{"formula": "CaLuCuZn3As4", "sg": "P3m1", "xc": "DFT (r2SCAN)", "unit cell volume [Å³]": 198.5, "number of atoms in the cell": 10}
{"formula": "TiSe", "sg": "P6_3mc", "xc": "hybrid DFT (HSE06)", "cell volume [Å³]": 100.4, "number of atoms in the cell": 4}
{"formula": "AlB2-type YB2", "xc": "DFT (PBE)", "unit cell volume [Å³]": 36.27, "number of atoms in the cell": 3}
{"formula": "beta-cristobalite SiO2", "sg": "I-42d", "xc": "SevenNet-0 (machine-learned potential)", "unit cell volume [Å³]": 188.7, "number of atoms in the cell": 12}
{"formula": "La2IrRhAu", "sg": "Pm", "xc": "DFT (r2SCAN)", "volume of the conventional unit cell [Å³]": 116.7, "number of formula units Z": 1}
{"formula": "Ag2Cu2TiS4", "sg": "I-42m", "xc": "hybrid DFT (HSE06)", "volume of the conventional unit cell [Å³]": 364.3, "number of atoms in the cell": 18, "volume per atom [Å³]": 20.24}
{"formula": "Ca7MgF16", "sg": "Fm-3m", "xc": "PBE0", "unit-cell volume [Å³]": 1261, "number of formula units Z": 4, "volume per atom [Å³]": 13.14}
{"formula": "CdAu2Al", "sg": "P4/mmm", "xc": "DFT (PBEsol)", "volume of the conventional unit cell (Z = 1) [Å³]": 69.26}
{"formula": "ZnCdTe2", "sg": "P-4m2", "xc": "bond-order (force field)", "unit-cell volume [Å³]": 122.4, "number of formula units Z": 1}
{"formula": "spinel MnCr2S4", "xc": "MS2", "cell volume [Å³]": 1024, "number of formula units Z": 8, "volume per atom [Å³]": 18.28}
{"formula": "rocksalt SnP", "sg": "Fm-3m", "xc": "DFT (PBEsol)", "volume of the conventional unit cell [Å³]": 167.7, "number of formula units Z": 4, "volume per atom [Å³]": 20.97}
{"formula": "Ti4GeC2P", "sg": "P-6m2", "xc": "LAK", "unit cell volume [Å³]": 106.2, "number of atoms in the cell": 8, "volume per atom [Å³]": 13.27}
{"formula": "AgAl2Se4", "sg": "P-42m", "xc": "hybrid DFT (HSE06)", "unit-cell volume (Z = 1) [Å³]": 179.0}
{"formula": "AlIn2GaN4", "sg": "Cm", "xc": "PET-MAD-S 1.6+D3(BJ) (machine-learned potential)", "unit cell volume [Å³]": 207.2, "number of formula units Z": 2}
{"formula": "ZrSn2N4", "sg": "Pm", "xc": "PET-MAD-S 1.6 (machine-learned potential)", "conventional cell volume [Å³]": 231.3, "number of formula units Z": 2}
{"formula": "NaSiBO4", "sg": "P63", "xc": "r2SCAN+rVV10", "volume of the conventional unit cell (42 atoms) [Å³]": 424.2}
{"formula": "YNi2GeAs", "sg": "I4mm", "xc": "PET-OMat-S (machine-learned potential)", "unit-cell volume (10 atoms) [Å³]": 161.1}
{"formula": "LiAgAsCl6", "sg": "C2", "xc": "hybrid DFT (HSE06)", "unit-cell volume (18 atoms) [Å³]": 504.9, "volume per atom [Å³]": 28.05}
{"formula": "Ag2ZnSiO4", "sg": "Pc", "xc": "DFT (r2SCAN)", "unit cell volume [Å³]": 207.5, "number of formula units Z": 2, "volume per atom [Å³]": 12.97}
{"formula": "ScF3", "sg": "P-3m1", "xc": "rev-vdW-DF2", "unit-cell volume (4 atoms) [Å³]": 48.28}
{"formula": "Cs2Co2O5", "sg": "R3m", "xc": "r2SCAN+U", "conventional cell volume (hexagonal axes, Z = 3) [Å³]": 575.4}
{"formula": "Ga7P6Sb", "sg": "R3m", "xc": "DFT (PBEsol)", "volume of the unit cell (hexagonal axes) [Å³]": 890.4, "number of atoms in the cell": 42}
{"formula": "CaF2", "sg": "Fm-3m", "xc": "PET-OMAD-S (machine-learned potential)", "cell volume [Å³]": 159.1, "number of atoms in the cell": 12, "volume per atom [Å³]": 13.26}
{"formula": "WMoTe4", "sg": "Pmmn", "xc": "rev-vdW-DF2", "volume of the conventional unit cell [Å³]": 305.0, "number of formula units Z": 2}
{"formula": "Hg2SnSe2Te", "sg": "Imm2", "xc": "DFT (PBEsol)", "cell volume (Z = 2) [Å³]": 303.3, "volume per atom [Å³]": 25.27}
{"formula": "Ca2Ag2AlGa5", "sg": "Amm2", "xc": "PET-MAD-S 1.6 (machine-learned potential)", "volume of the unit cell [Å³]": 405.2, "number of formula units Z": 2}
{"formula": "V4GaSiC2", "sg": "P-6m2", "xc": "hybrid DFT (HSE06)", "unit-cell volume (8 atoms) [Å³]": 90.22}
{"formula": "MnSbS2Cl", "sg": "Pnma", "xc": "hybrid DFT (HSE06)", "remark": "not the ground state", "volume of the unit cell (20 atoms) [Å³]": 459.0}
{"formula": "Zr5Ge3", "sg": "P6_3/mcm", "xc": "optB86b-vdW", "unit cell volume [Å³]": 313.6, "number of formula units Z": 2}
{"formula": "NiCu2", "sg": "P-3m1", "xc": "LAK", "volume of the unit cell (Z = 1) [Å³]": 35.03}
{"formula": "orthorhombic FeTe2", "xc": "DFT (r2SCAN)", "unit cell volume [Å³]": 126.9, "number of formula units Z": 2}
{"formula": "Sr3Sn2GeTe6", "sg": "Pm", "xc": "r2SCAN+rVV10", "cell volume [Å³]": 420.4, "number of formula units Z": 1, "volume per atom [Å³]": 35.03}